Simulation summary

When Ba8AuGa2 (C2/m) is calculated with r2SCAN meta-GGA, the elastic constant (C44) is 11.2 GPa, the elastic constant (C55) is 6.1 GPa, the elastic constant (C66) is 12.5 GPa, the elastic constant (C15) is -2.8 GPa, the elastic constant (C25) is 0.0 GPa and the elastic constant (C35) is -2.8 GPa.

We ran r2SCAN+rVV10 on triclinic ZnGaAlTeSe₃ (P1) and found that its elastic constant (C45) is -0.8 GPa, its elastic constant (C46) is 0.3 GPa and its elastic constant (C56) is 1.1 GPa.

When triclinic ZnNiF₄ (P1̄) is calculated with r2SCAN+U, the elastic constant (C24) is 15.0 GPa, the elastic constant (C25) is 8.4 GPa, the elastic constant (C26) is -10.4 GPa, the elastic constant (C34) is 11.0 GPa, the elastic constant (C35) is 10.7 GPa and the elastic constant (C36) is -13.5 GPa.

When monoclinic Ba₂VO(PO₄)₂ (C2/c) is calculated with r2SCAN+U, the elastic constant (C11) is 126 GPa, the elastic constant (C12) is 35.7 GPa, the elastic constant (C13) is 35.7 GPa, the elastic constant (C22) is 91.4 GPa, the elastic constant (C23) is 35.8 GPa and the elastic constant (C33) is 98.4 GPa.

We ran r2SCAN+U on triclinic Ti₁₁O₁₈ (P1) and found that its elastic constant (C44) is 74.9 GPa, its elastic constant (C55) is 76.1 GPa, its elastic constant (C66) is 67.5 GPa, its elastic constant (C14) is -2.1 GPa, its elastic constant (C15) is -7.5 GPa and its elastic constant (C16) is 0.6 GPa.

When BaRhIn (P21/c) is calculated with r2SCAN meta-GGA, the elastic constant (C46) is -0.3 GPa.

When monoclinic Ca₂ScTaO₆ (P2₁/m) is calculated with r2SCAN meta-GGA, the elastic constant (C44) is 104 GPa, the elastic constant (C55) is 96.0 GPa, the elastic constant (C66) is 91.5 GPa, the elastic constant (C15) is 5.1 GPa, the elastic constant (C25) is -2.7 GPa and the elastic constant (C35) is 1.2 GPa.

We ran r2SCAN meta-GGA on tetragonal Ca₅Au₂N₄ (P4/ncc) and found that its elastic constant (C11) is 103 GPa, its elastic constant (C12) is 53.4 GPa, its elastic constant (C13) is 42.8 GPa, its elastic constant (C33) is 178 GPa, its elastic constant (C44) is 29.5 GPa and its elastic constant (C66) is 40.7 GPa.